Computed values

compound & symmetry & system & method & remark & theoretical bandgap energy [eV] \\
\hline
K2Ru(SO4)2·6H2O & P21/c & - & HSE & - & 4.14 \\
ordered SnS0.5Se0.25Te0.25 & I-4m2 & at 1.5 GPa & TASK & - & 0.00 \\
tetragonal scheelite BiVO4 & I41/a & - & GLLB-SC & - & 3.50 \\
RbCsMgBrCl3 & I4mm & +3% biaxial strain in the (001) plane, other dimensions held & HSE & - & 5.55 \\
C5H9NO3S & P-1 & - & HSE & - & 3.76 \\
SrZrO3 & Cmcm & - & HSE & - & 5.11 \\
Gd4Al4O11 & Pm & - & HSE & - & 2.41 \\
NaCuC2 & P4/mmm & +2% biaxial strain in the (110) plane & r²SCAN+D4 & - & 1.08 \\
LaSc2Ga3 & P4/mmm & +0.8% biaxial strain in the (001) plane & r²SCAN & - & 0.00 \\
Na3La3ZrTe8 & R-3m & - & r²SCAN+rVV10 & - & 1.29 \\
K3Cr11S18 & C2/m & - & HSE & - & 2.10 \\
CdCoOS & - & (100) film, about 11 Å thick (on the ordered crystal's own axes), with Ca for the outermost Cd & HSE & doubtful: the cells may differ in a second way, such as a distortion that only some of them made, so their differences needn't come from the stated change & 1.39 \\